Computed values

Tl2PbSb2O5 in Imm2 by vdW-DF-cx => cell volume 390.8 Å³, number of atoms in the cell 20, volume per atom 19.54 Å³
W1 Zr5 in P$\bar{1}$ by HSE06 => unit cell volume 132.0 Å³, number of atoms in the cell 6, volume per atom 22.00 Å³
Al1 S4 W1 in C2/m by r2SCAN => unit cell volume 456.0 Å³, number of formula units Z 4
Ca1 Cu1 O2 in Cmmm by PET-MAD-S 1.6 (machine-learned potential) => cell volume 192.6 Å³, number of atoms in the cell 16
Mo1 N2 W1 in Pmm2 by r2SCAN => cell volume V 81.09 Å³, number of formula units Z 2
WC-type MoN in P$\bar{6}$m2 by SCAN => unit cell volume (Z = 1) 20.11 Å³
Ag2 O6 Os1 Ta1 in P2$_1$/c by r2SCAN => cell volume 235.0 Å³, number of atoms in the cell 20
B4 C1 in Cm by PBEsol => volume of the conventional unit cell (Z = 6) 215.4 Å³, volume per atom 7.179 Å³
Cr3 Ta5 in P4/mmm by r2SCAN => unit cell volume 124.2 Å³, number of formula units Z 1, volume per atom 15.52 Å³
As3 Mo1 Y1 in P2$_1$/m by r2SCAN => unit cell volume 300.8 Å³, number of atoms in the cell 10
Cr5 Ga2 Zr1 in P$\bar{4}$m2 by SOGGA11 => conventional cell volume 113.1 Å³, number of formula units Z 1
Ba2 F6 Mg1 in I4/mmm by PBEsol => volume of the conventional unit cell (Z = 2) 263.0 Å³